TbFe2B2 in I4/mmm, tetragonal by r²SCAN -> zz component of the Fe electric-field-gradient tensor in its principal axis system 0.07 ×10²¹ V/m², quadrupole asymmetry parameter for iron 0.00, zz component of the B electric-field-gradient tensor in its principal axis system 0.96 ×10²¹ V/m², quadrupole asymmetry parameter for boron 0.00, magnitude of e²qQ/h at the B site 0.945 MHz, highest nuclear quadrupole resonance frequency of boron 0.472 MHz
MgRh4Zn2Ga in P4/mmm, tetragonal by r²SCAN -> zz component of the Mg electric-field-gradient tensor in its principal axis system 0.03 ×10²¹ V/m², zz component of the Rh electric-field-gradient tensor in its principal axis system 0.73 ×10²¹ V/m², quadrupole asymmetry parameter for rhodium 0.89, zz component of the Ga electric-field-gradient tensor in its principal axis system 0.37 ×10²¹ V/m², quadrupole asymmetry parameter for gallium 0.00, magnitude of e²qQ/h at the Ga site 1.54 MHz
Na2AgSb in Cmcm, orthorhombic by r²SCAN+rVV10 -> zz component of the Sb electric-field-gradient tensor in its principal axis system -8.25 ×10²¹ V/m², quadrupole asymmetry parameter for antimony 0.81, magnitude of e²qQ/h at the Sb site 108 MHz, highest nuclear quadrupole resonance frequency of antimony 29.6 MHz
Cu6AuZn12 in R-3 by r²SCAN -> zz component of the Cu electric-field-gradient tensor in its principal axis system 0.70 ×10²¹ V/m², quadrupole asymmetry parameter for copper 0.76, magnitude of e²qQ/h at the Cu site 3.72 MHz, highest nuclear quadrupole resonance frequency of copper 2.03 MHz
CrWF6 in R-3, rhombohedral by r²SCAN+U -> zz component of the Cr electric-field-gradient tensor in its principal axis system -0.37 ×10²¹ V/m², quadrupole asymmetry parameter for chromium 0.00, magnitude of e²qQ/h at the Cr site 1.36 MHz, highest nuclear quadrupole resonance frequency of chromium 0.680 MHz, zz component of the W electric-field-gradient tensor in its principal axis system -2.22 ×10²¹ V/m², quadrupole asymmetry parameter for tungsten 0.00
C4H20MnN2O10S2 in P-1, triclinic by r²SCAN+U+rVV10 -> zz component of the N electric-field-gradient tensor in its principal axis system -3.18 ×10²¹ V/m², quadrupole asymmetry parameter for nitrogen 0.87, magnitude of e²qQ/h at the N site 1.57 MHz, highest nuclear quadrupole resonance frequency of nitrogen 1.52 MHz, zz component of the Mn electric-field-gradient tensor in its principal axis system 0.78 ×10²¹ V/m², quadrupole asymmetry parameter for manganese 0.96
CsHg2MnBr8 in P-1, triclinic by r²SCAN+U+rVV10 -> zz component of the Cs electric-field-gradient tensor in its principal axis system -1.54 ×10²¹ V/m², quadrupole asymmetry parameter for cesium 0.86, magnitude of e²qQ/h at the Cs site 0.128 MHz, highest nuclear quadrupole resonance frequency of cesium 0.025 MHz
CoSnS in Pmn21 by r²SCAN -> zz component of the Co electric-field-gradient tensor in its principal axis system -5.39 ×10²¹ V/m², quadrupole asymmetry parameter for cobalt 0.45, magnitude of e²qQ/h at the Co site 54.7 MHz, highest nuclear quadrupole resonance frequency of cobalt 11.5 MHz, zz component of the Sn electric-field-gradient tensor in its principal axis system -24.0 ×10²¹ V/m², quadrupole asymmetry parameter for tin 0.52
RbGeIBr2 in P21/m, monoclinic by r²SCAN+rVV10 -> zz component of the Br electric-field-gradient tensor in its principal axis system 31.4 ×10²¹ V/m², quadrupole asymmetry parameter for bromine 0.09, magnitude of e²qQ/h at the Br site 235 MHz, highest nuclear quadrupole resonance frequency of bromine 117 MHz
CaEu2NbO6 in P21/c, monoclinic by r²SCAN -> zz component of the Ca electric-field-gradient tensor in its principal axis system -1.10 ×10²¹ V/m², quadrupole asymmetry parameter for calcium 0.50, magnitude of e²qQ/h at the Ca site 1.08 MHz, highest nuclear quadrupole resonance frequency of calcium 0.226 MHz, zz component of the Nb electric-field-gradient tensor in its principal axis system -2.59 ×10²¹ V/m², quadrupole asymmetry parameter for niobium 0.81
Hf3Co4Ge2Si2 in Immm by r²SCAN -> zz component of the Co electric-field-gradient tensor in its principal axis system -4.15 ×10²¹ V/m², quadrupole asymmetry parameter for cobalt 0.52, magnitude of e²qQ/h at the Co site 42.1 MHz, highest nuclear quadrupole resonance frequency of cobalt 8.78 MHz, zz component of the Ge electric-field-gradient tensor in its principal axis system 7.45 ×10²¹ V/m², quadrupole asymmetry parameter for germanium 0.26
Ti2N in P-3m1, trigonal by r²SCAN -> zz component of the Ti electric-field-gradient tensor in its principal axis system -0.70 ×10²¹ V/m², quadrupole asymmetry parameter for titanium 0.00, magnitude of e²qQ/h at the Ti site 4.17 MHz, highest nuclear quadrupole resonance frequency of titanium 0.894 MHz, zz component of the N electric-field-gradient tensor in its principal axis system 0.02 ×10²¹ V/m²
Rb2VF5 in P4/mmm, tetragonal by r²SCAN+U -> zz component of the Rb electric-field-gradient tensor in its principal axis system 3.53 ×10²¹ V/m², quadrupole asymmetry parameter for rubidium 0.11, magnitude of e²qQ/h at the Rb site 11.4 MHz, highest nuclear quadrupole resonance frequency of rubidium 5.71 MHz, zz component of the V electric-field-gradient tensor in its principal axis system -6.50 ×10²¹ V/m², quadrupole asymmetry parameter for vanadium 0.00
Ca2MgAuN in P4/mmm, tetragonal by r²SCAN -> zz component of the Ca electric-field-gradient tensor in its principal axis system -8.05 ×10²¹ V/m², quadrupole asymmetry parameter for calcium 0.18, magnitude of e²qQ/h at the Ca site 7.94 MHz, highest nuclear quadrupole resonance frequency of calcium 1.70 MHz, zz component of the Mg electric-field-gradient tensor in its principal axis system -5.44 ×10²¹ V/m², quadrupole asymmetry parameter for magnesium 0.00
CaZn5Ga7 in Imm2, orthorhombic by r²SCAN -> zz component of the Ca electric-field-gradient tensor in its principal axis system -0.37 ×10²¹ V/m², quadrupole asymmetry parameter for calcium 0.36, magnitude of e²qQ/h at the Ca site 0.362 MHz, highest nuclear quadrupole resonance frequency of calcium 0.076 MHz
KBS2 in R-3c by r²SCAN -> zz component of the K electric-field-gradient tensor in its principal axis system -0.36 ×10²¹ V/m², quadrupole asymmetry parameter for potassium 0.70, magnitude of e²qQ/h at the K site 0.531 MHz, highest nuclear quadrupole resonance frequency of potassium 0.287 MHz, zz component of the B electric-field-gradient tensor in its principal axis system 2.36 ×10²¹ V/m², quadrupole asymmetry parameter for boron 0.41